r²SCAN gives ScNa3Br6 (P-31c, No. 163) a unit cell volume (Z = 2) of 599.4 Å³.
PBEsol gives TiTaSi2C4 (P3m1, No. 156) a cell volume V of 95.25 Å³, a number of formula units Z of 1 and a volume per atom of 11.91 Å³.
PBE+D3(BJ) gives Sn2S3Se (P3m1) a conventional cell volume of 139.7 Å³, a number of formula units Z of 1 and a volume per atom of 23.29 Å³.
MS2 gives Li2CsAs (R-3m, No. 166) a volume of the conventional unit cell (hexagonal axes) of 326.7 Å³ and a number of atoms in the cell of 12.
r²SCAN gives Y2Rh5SnSi2 (P4/mbm) a unit cell volume (20 atoms) of 333.4 Å³ and a volume per atom of 16.67 Å³.
r²SCAN predicts that OsInO4 (I41md, No. 109) has a unit-cell volume (Z = 4) of 284.2 Å³.
MACE-MPA-0+D3(BJ) (machine-learned potential) gives Ta2LuYO8 (P2, No. 3) a conventional cell volume of 145.4 Å³ and a number of formula units Z of 1.
SevenNet-l3i5+D3(BJ) (machine-learned potential) predicts that TiAl2BaO6 (R-3, No. 148) has a unit-cell volume (hexagonal axes) of 410.4 Å³ and a number of formula units Z of 3.
GFN1-xTB (tight binding) predicts that marshite (CuI) has a cell volume of 237.5 Å³, a number of atoms in the cell of 8 and a volume per atom of 29.68 Å³.
r²SCAN predicts that Ga2In5N7 (P21, No. 4) has a cell volume V (Z = 2) of 398.7 Å³.
EAM (force field) gives hcp Ag (P63/mmc) a volume of the unit cell of 34.20 Å³ and a number of atoms in the cell of 2.
r2SCANh predicts that cotunnite-type ZrO2 has a conventional cell volume of 120.5 Å³, a number of atoms in the cell of 12 and a volume per atom of 10.04 Å³.
PET-OMat-S (machine-learned potential) predicts that Zn6Mo (Fm-3m, No. 225) has a volume of the conventional unit cell of 459.8 Å³ and a number of atoms in the cell of 28.
AM05 predicts that Cd2SeS (Pmc21) has a volume of the conventional unit cell (8 atoms) of 213.3 Å³.
PBEsol gives InPdY2Ge4 (P4/mmm, No. 123) a cell volume of 154.0 Å³, a number of formula units Z of 1 and a volume per atom of 19.25 Å³.
r2SCAN+U+rVV10 predicts that Fe2PbCsBr8 (Cm, No. 8) has a cell volume V (Z = 2) of 865.7 Å³ and a volume per atom of 36.07 Å³.
r2SCAN+D3(BJ) gives CB4Cl6O (R3m) a cell volume V (hexagonal axes) of 767.7 Å³ and a number of formula units Z of 3.
PBEsol gives Bi2AgSbTe4 (I4/mmm, No. 139) a conventional cell volume of 481.3 Å³ and a number of formula units Z of 2.
MACE-MPA-0 (machine-learned potential) gives NbTaNa2O6 (C2, No. 5) a unit cell volume of 281.9 Å³ and a number of formula units Z of 2.
r²SCAN gives Sc3MgRh4 (R-3m) a cell volume V (hexagonal axes, Z = 3) of 385.4 Å³ and a volume per atom of 16.06 Å³.
LDA+U predicts that VLuYAsO8 (I-4m2, No. 119) has a cell volume V (Z = 2) of 302.5 Å³.
PET-OMAD-S (machine-learned potential) predicts that spinel Ni2CoS4 (Fd-3m, No. 227) has a volume of the conventional unit cell (56 atoms) of 787.7 Å³.
PET-MAD-S 1.6 (machine-learned potential) predicts that MgTi (P4/nmm, No. 129) has a unit cell volume of 78.91 Å³ and a number of atoms in the cell of 4.
r²SCAN gives AlRh2Ti (I4/mmm, No. 139) a unit cell volume of 112.2 Å³ and a number of formula units Z of 2.
PBEsol predicts that AlSc3O6 (R3, No. 146) has a volume of the conventional unit cell (hexagonal axes, Z = 3) of 320.8 Å³.
r²SCAN gives IrRhB2 (Pmma, No. 51) a unit cell volume of 88.56 Å³ and a number of atoms in the cell of 8.
PBEsol gives CdAl4SbAsP2Se (Pm) a unit-cell volume (Z = 2) of 477.3 Å³.
MACE-MPA-0 (machine-learned potential) gives YSi2Ge2 (P-3m1, No. 164) a conventional cell volume (Z = 1) of 101.8 Å³.
PBEsol predicts that Ca3SiO5 (P-43m, No. 215) has a unit cell volume (Z = 1) of 121.5 Å³.
PBEsol predicts that PbCd2STe2 (Imm2) has a volume of the unit cell of 411.2 Å³ and a number of atoms in the cell of 12.
r²SCAN predicts that CuInTiS4 (Imma) has a unit-cell volume (Z = 4) of 543.8 Å³ and a volume per atom of 19.42 Å³.
PBEsol predicts that FeB-type HfSi has a volume of the unit cell (Z = 4) of 134.2 Å³.